{"formula": "trigonal Sn2Sb2Te5", "sg": "P-3m1", "xc": "HSE06 with spin–orbit coupling", "intrinsic electron or hole concentration at 300 K [cm⁻³]": 8.4e+16, "intrinsic electron or hole concentration at 600 K [cm⁻³]": 2.8e+18, "intrinsic electron or hole concentration at 900 K [cm⁻³]": 1.4e+19}
{"formula": "orthorhombic LiNiNp2S5", "sg": "Cmc21", "xc": "hybrid DFT (HSE06)", "theoretical electronic band gap [eV]": 0.00}
{"formula": "tetragonal Gd2Cu", "sg": "I4/mmm", "xc": "DFT (r2SCAN)", "E_form [eV per atom]": -0.11}
{"formula": "CsMg4SbAs2", "sg": "P4/mmm", "xc": "PET-OMat-S (machine-learned potential)", "volume per atom [Å3/atom]": 29.6}
{"formula": "hexagonal Ta2MnCo3", "sg": "P63/mmc", "case": "double counting: fixed, bands: pbesol, kelvin: 600", "xc": "PBEsol+DMFT at 600 K with a fixed double counting", "spectral weight on magnetic ions normalised to the total at the poorer edge of the DMFT energy gap, assigned 0 if there is no gap or a broad band sets it [%]": 0.00}
{"formula": "rhombohedral CuSiAsS", "sg": "R3m", "xc": "DFT (r2SCAN)", "E_form [eV per atom]": -0.36}
{"formula": "tetragonal TaAu5", "sg": "P4/mmm", "xc": "DFT (PBEsol)", "volume per atom [Å3/atom]": 17.2}
{"formula": "rhombohedral Rb2KMn3Br9", "sg": "R-3m", "xc": "r2SCAN+U+rVV10 shifted to the HSE06 gap", "photon energy at which the direct absorption coefficient reaches 1 μm⁻¹ [eV]": 4.65, "theoretical energy difference ΔE (absorption onset minus band gap) [eV]": 0.10, "photon energy at which the direct absorption coefficient reaches 10 μm⁻¹ [eV]": 5.02, "optical absorption coefficient for vertical transitions at a wavelength of 589 nm [per μm]": 0.00, "ideal PCE at 0.5 μm absorber thickness (direct transitions only) [%]": 0.0}
{"formula": "Cu2Au4Al", "sg": "I4/mmm", "xc": "DFT (r2SCAN)", "ρλ figure of merit along the worst transport axis [×10⁻¹⁶ Ω m²]": 12.6}
{"formula": "monoclinic Na3ScU2S6", "sg": "C2/m", "xc": "DFT (r2SCAN)", "saturation magnetic polarisation Js [T]": 0.26, "DOS spin polarization at EF [%]": 100}
{"formula": "orthorhombic TiGeO4", "sg": "Cmmm", "xc": "DFT (r2SCAN)", "electron effective mass mn* (density of states) [m₀]": 0.69, "effective density of states in the conduction band at 300 K [cm⁻³]": 1.4e+19, "energy separation between the two lowest conduction bands [eV]": 1.40, "mh [m₀]": 1.7, "DOS effective mass m*_DOS (holes) [m₀]": 1.7, "effective density of states in the valence band at 300 K [cm⁻³]": 5.7e+19}
{"formula": "alphaII-vanadyl phosphate", "xc": "DFT (r2SCAN)", "bulk modulus [GPa]": 45}